First-principles data

r2SCAN shifted to the HSE06 gap run on MoSCl in F-43m finished: direct-transition absorption coefficient α(589 nm) = 1.0 per μm, ideal solar cell efficiency for a 0.5 μm thick absorber with direct absorption only = 18.7 %
r2SCAN+rVV10 shifted to the HSE06 gap run on RbAg₃HfS₄ in P-43m, #215 finished: direct-transition absorption coefficient α(589 nm) = 0.00 per μm, ideal solar cell efficiency for a 0.5 μm thick absorber with direct absorption only = 2.1 %
r2SCAN+rVV10 shifted to the HSE06 gap run on B2 calcium monotelluride finished: direct-transition absorption coefficient α(589 nm) = 0.21 per μm, ideal solar cell efficiency for a 0.5 μm thick absorber with direct absorption only = 1.3 %
r2SCAN shifted to the HSE06 gap run on LiGaRh₄O₈ in F-43m, #216 finished: direct-transition absorption coefficient α(589 nm) = 0.00 per μm, ideal solar cell efficiency for a 0.5 μm thick absorber with direct absorption only = 7.0 %
r2SCAN+U shifted to the HSE06 gap run on barium iron molybdenum oxide (Ba₂FeMoO₆) in Immm, #71 finished: direct-transition absorption coefficient α(589 nm) = 16 per μm, ideal solar cell efficiency for a 0.5 μm thick absorber with direct absorption only = 16.3 %
r2SCAN+U shifted to the HSE06 gap run on Tl2NiPdCl6 in Fm-3m finished: direct-transition absorption coefficient α(589 nm) = 0.39 per μm, ideal solar cell efficiency for a 0.5 μm thick absorber with direct absorption only = 10.6 %
r2SCAN shifted to the HSE06 gap run on spinel zinc thioindate finished: direct-transition absorption coefficient α(589 nm) = 0.00 per μm, ideal solar cell efficiency for a 0.5 μm thick absorber with direct absorption only = 7.3 %
r2SCAN shifted to the HSE06 gap run on NbCoSn in F-43m, #216 finished: direct-transition absorption coefficient α(589 nm) = 24 per μm, ideal solar cell efficiency for a 0.5 μm thick absorber with direct absorption only = 23.6 %
r2SCAN shifted to the HSE06 gap run on filled skutterudite ThRu₄P₁₂ finished: direct-transition absorption coefficient α(589 nm) = 13 per μm, ideal solar cell efficiency for a 0.5 μm thick absorber with direct absorption only = 2.6 %
r2SCAN shifted to the HSE06 gap + spin-orbit coupling run on Fr₂BiCuBr₆ in Fm-3m, #225 finished: direct-transition absorption coefficient α(589 nm) = 0.00 per μm, ideal solar cell efficiency for a 0.5 μm thick absorber with direct absorption only = 11.3 %